First-principles data

Compound  Space group  Functional  Result
tetragonal CaCdYZn intermetallic  P4mm  r2SCAN meta-GGA  unit cell volume 100.6 Å³; number of atoms in the cell 4; volume per atom 25.16 Å³
monoclinic Zn2GeSiN4  P2_1  r2SCANh  unit cell volume (16 atoms) 171.7 Å³
orthorhombic B2NP  Pmc2_1  DFT (PBEsol)  unit cell volume 68.62 Å³; number of formula units Z 2
monoclinic Te2SeSO8  Cm  r2SCAN meta-GGA  unit cell volume 369.1 Å³; number of formula units Z 2
monoclinic VPdAu intermetallic  C2/c  r2SCAN meta-GGA  unit cell volume 186.6 Å³; number of atoms in the cell 12
orthorhombic TiNb2Co intermetallic  Imm2  DFT (PBEsol)  unit cell volume 121.7 Å³; number of atoms in the cell 8; volume per atom 15.21 Å³
monoclinic strontium bismuth oxide (SrBi2O4)  C2/m  r2SCAN+rVV10  unit cell volume 497.4 Å³; number of formula units Z 4
tetragonal CuNa2Cl2F2  I4/mmm  r2SCAN+rVV10  unit cell volume (Z = 2) 225.4 Å³
rhombohedral gadolinium rhodium silicide (GdRh3Si7)  R-3c  PBE+U  unit cell volume (hexagonal axes) 1014 Å³; number of atoms in the cell 66
tetragonal Ga2CuAsSe2  I-4m2  HSE06 hybrid DFT  unit cell volume (Z = 2) 269.0 Å³; volume per atom 22.42 Å³
orthorhombic Pt4SiGe  Cmmm  DFT (PBE)  unit cell volume 197.2 Å³; number of formula units Z 2; volume per atom 16.44 Å³
monoclinic hafnium zirconium nickel germanide (HfZr3Ni4Ge4)  Pm  PET-OMat-S (machine-learned potential)  unit cell volume (12 atoms) 187.6 Å³; volume per atom 15.63 Å³
Ag2CuCoO4  P2/m  r2SCAN meta-GGA  unit cell volume (8 atoms) 90.08 Å³
Sr3LaIn4  P4/mmm  r2SCAN meta-GGA  unit cell volume (8 atoms) 262.3 Å³
trigonal Ti2ZrAl2Si2O13  P312  r2SCAN meta-GGA  unit cell volume 226.2 Å³; number of formula units Z 1
orthorhombic barium europium zinc oxide (BaEu2ZnO5)  Pnma  B3LYP  unit cell volume 537.1 Å³; number of atoms in the cell 36
FeSi-type OsSi  P213  DFT (PBE)  unit cell volume (8 atoms) 109.7 Å³
trigonal Zn2Cd2PSe2Br  P-3m1  r2SCAN+rVV10  unit cell volume 185.5 Å³; number of atoms in the cell 8
rhombohedral YAu2Zn2Ga2 intermetallic  R-3m  r2SCAN meta-GGA  unit cell volume (hexagonal axes, 21 atoms) 382.0 Å³
rhombohedral lithium bismuth telluride (LiBiTe2)  R-3m  r2SCAN+rVV10  unit cell volume (hexagonal axes, Z = 3) 351.5 Å³; volume per atom 29.29 Å³
Ti2CoRuGe2  Pmc21  r2SCAN meta-GGA  unit cell volume 172.8 Å³; number of atoms in the cell 12
KSrHf2O6  P4/mmm  SevenNet-0 (machine-learned potential)  unit cell volume (Z = 1) 143.7 Å³
monoclinic nickel aluminum tantalum oxide (NiAlTaO6)  P2/c  r2SCAN+U  unit cell volume (72 atoms) 720.0 Å³
trigonal hafnium tantalum vanadium carbide (HfTa2V3C3)  P3m1  DFT (PBEsol)  unit cell volume (Z = 1) 112.2 Å³